First-principles data

With DFT-PBE, we obtain for Zn2SeTe (No. 156) a volume of the unit cell of 106.2 Å³ and a number of formula units Z of 1. With vdW-DF3-opt2, we obtain for rock salt LaN a unit-cell volume of 146.9 Å³ and a number of atoms in the cell of 8. With r²SCAN+rVV10, we obtain for Ga4SbAs3 (P-43m) a unit cell volume of 191.5 Å³ and a number of formula units Z of 1. Calculations on Ba4AsSe3 (No. 221) with PET-MAD-S 1.6 (machine-learned potential) yield a cell volume V of 293.8 Å³ and a number of formula units Z of 1. With DFT-PBEsol, we obtain for ordered Cs1.5Rb0.5Se (No. 115) a conventional cell volume (6 atoms) of 278.2 Å³. With r²SCAN+U, we obtain for TlCaPuBr6 (P-31c) a volume of the unit cell of 688.0 Å³ and a number of atoms in the cell of 18. Calculations on KAgCl2F (No. 123) with DFT-r2SCAN yield a volume of the conventional unit cell of 111.1 Å³ and a number of atoms in the cell of 5. Calculations on Hf2ZrSiO8 (No. 115) with DFT-PBE yield a conventional cell volume (Z = 1) of 130.5 Å³ and a volume per atom of 10.87 Å³.